First-principles data

formula & symmetry & theory & remark & undoped Seebeck coefficient along the third-best conducting direction at room temperature [uV/K] & undoped Seebeck coefficient along the third-best conducting direction at 600 K [uV/K] & undoped Seebeck coefficient along the third-best conducting direction at 900 K [uV/K] \\
\hline
Zn$_{3}$Sb$_{2}$ & No. 12 & r2SCAN + SOC & The undoped crystal's own electrons and holes change the coefficient by 10 μV/K or more up to 10²⁰ per cm³ at 300 K, up to 10²⁰ at 600 K and up to 10²⁰ at 900 K, and the second set's often at heavier doping and lower temperature too. Those values, of which some even have their sign reversed, hang on the overlap, and on giving electrons and holes the same relaxation time. r2SCAN can close a real gap. HSE06 gives these bands no gap & 38 & 79 & 59 \\